HSE run on Pb4PdCs4 [I-4] finished: calculated electronic band gap = 0.6 eV
r²SCAN run on Zr3Lu4O12 [R3] finished: ρ_calc = 8.08 g/cm³, E_hull (compound itself excluded from the hull) = 18 meV/atom, cohesive energy = 7.41 eV per atom